Computed values

hexagonal Zr3Ti2Si3 (No. 193)
functional: PBEsol, harmonic, at constant volume
isochoric heat capacity at T = 298 K from harmonic lattice dynamics (DFT-PBEsol): 176.8 J/(mol K)

perovskite KZnF3 (Pm-3m), element: F
functional: PBEsol, harmonic, at constant volume
isochoric heat capacity at T = 298 K from harmonic lattice dynamics (DFT-PBEsol): 113.0 J/(mol K)

monoclinic NaNi3O6 (No. 12)
functional: PBEsol, harmonic, at constant volume
isochoric heat capacity at T = 298 K from harmonic lattice dynamics (DFT-PBEsol): 183 J/(mol K)

Pr2MgNiO6 (R-3), element: Ni
functional: PBEsol, harmonic, at constant volume
isochoric heat capacity at T = 298 K from harmonic lattice dynamics (DFT-PBEsol): 193 J/(mol K)